r2SCAN+rVV10 gives Bi4Ba8OF2 in I4/mmm (remark: has imaginary modes) a most imaginary phonon frequency of -84 cm-1, a highest phonon frequency of 362 cm-1 and a highest longitudinal phonon frequency at gamma of 281 cm-1. r2SCAN meta-GGA predicts that Pb3V2O8 in R-3m (remark: has imaginary modes) has a most imaginary phonon frequency of -87 cm-1, a highest phonon frequency of 931 cm-1 and a highest longitudinal phonon frequency at gamma of 931 cm-1. r2SCAN meta-GGA predicts that lithium titanium silicate in P4/nmm (remark: has imaginary modes) has a most imaginary phonon frequency of -92 cm-1, a highest phonon frequency of 1054 cm-1 and a highest longitudinal phonon frequency at gamma of 1054 cm-1. r2SCAN meta-GGA gives K2NiF4-type HfSr2O4 (remark: has imaginary modes) a most imaginary phonon frequency of -116 cm-1, a highest phonon frequency of 867 cm-1 and a highest longitudinal phonon frequency at gamma of 735 cm-1. r2SCAN+rVV10 predicts that Ba2SrSnS4 in Imma (remark: has imaginary modes) has a most imaginary phonon frequency of -78 cm-1, a highest phonon frequency of 266 cm-1 and a highest longitudinal phonon frequency at gamma of 266 cm-1. r2SCAN meta-GGA gives FeCaOS in P6_3mc (remark: has imaginary modes) a most imaginary phonon frequency of -37 cm-1 and a highest phonon frequency of 671 cm-1. r2SCAN meta-GGA gives Cu2VO7P in Cm (remark: has imaginary modes) a most imaginary phonon frequency of -49 cm-1, a highest phonon frequency of 1150 cm-1 and a highest longitudinal phonon frequency at gamma of 1150 cm-1. r2SCAN+rVV10 predicts that ScInSe3 (scandium indium selenide) in Cmc2_1 (remark: has imaginary modes) has a most imaginary phonon frequency of -12 cm-1, a highest phonon frequency of 288 cm-1 and a highest longitudinal phonon frequency at gamma of 288 cm-1.